| Formula | Space group | Case | Theory | Result |
|---|---|---|---|---|
| tetragonal SrCdTl$_{2}$ | P4/mmm | wavelength: 532, thickness: 10 | GGA-PBEsol | CIE 1976 a,b chroma 5; solar absorptance of a flat surface 19 %; visible light transmittance of a film 10 nm thick 37 %; hyperbolic bandwidth 0.00 eV; absolute reflectance anisotropy between polarizations at 532 nm 5 points |
| tetragonal KTa$_{2}$Nb$_{2}$O$_{6}$ | P4/mmm | - | r²SCAN | CIE 1976 a,b chroma 4; lightness in CIE L*a*b* colour space 68; a* -3; b* value 2; minimum plasma frequency over polarization directions 3.22 eV |
| Pd3Ga | Pm-3m | wavelength: 633, thickness: 10 | r²SCAN | CIE 1976 a,b chroma 3; solar absorptance of a flat surface 38 %; visible light transmittance of a film 10 nm thick 13 %; hyperbolic bandwidth 0.00 eV; absolute reflectance anisotropy between polarizations at 633 nm 0 points; ⟨σ$_{abs}$⟩/V over the 400–700 nm band for a small sphere in H₂O 11.9 μm² per μm³ |
| tetragonal TiV$_{2}$C | I4/mmm | wavelength: 450, thickness: 10 | GGA-PBE | CIE 1976 a,b chroma 10; solar absorptance of a flat surface 47 %; visible light transmittance of a film 10 nm thick 21 %; hyperbolic bandwidth 0.00 eV; absolute reflectance anisotropy between polarizations at 450 nm 8 points |
| tetragonal Y$_{2}$GeSbS$_{2}$ | P$\bar{4}$m2 | wavelength: 633, thickness: 10 | GGA-PBEsol | CIE 1976 a,b chroma 8; solar absorptance of a flat surface 48 %; visible light transmittance of a film 10 nm thick 46 %; hyperbolic bandwidth 0.27 eV; absolute reflectance anisotropy between polarizations at 633 nm 24 points |
| NaCl-type PaAs | - | wavelength: 633, thickness: 10 | r²SCAN | CIE 1976 a,b chroma 17; solar absorptance of a flat surface 53 %; visible light transmittance of a film 10 nm thick 56 %; hyperbolic bandwidth 0.00 eV; absolute reflectance anisotropy between polarizations at 633 nm 0 points |
| HP-LaPtSn | - | wavelength: 633, thickness: 10 | r²SCAN | CIE 1976 a,b chroma 6; solar absorptance of a flat surface 47 %; visible light transmittance of a film 10 nm thick 24 %; hyperbolic bandwidth 0.00 eV; absolute reflectance anisotropy between polarizations at 633 nm 16 points |
| cubic Sc$_{2}$NiCu | Fm$\bar{3}$m | wavelength: 800, thickness: 10 | GGA-PBE | CIE 1976 a,b chroma 8; solar absorptance of a flat surface 42 %; daylight transmission through a film of thickness 10 nm 37 %; hyperbolic bandwidth 0.00 eV |
| orthorhombic ZrPtP | Pnma | wavelength: 633, thickness: 10 | GGA-PBEsol | CIE 1976 a,b chroma 2; solar absorptance of a flat surface 48 %; visible light transmittance of a film 10 nm thick 20 %; hyperbolic bandwidth 0.00 eV; absolute reflectance anisotropy between polarizations at 633 nm 3 points |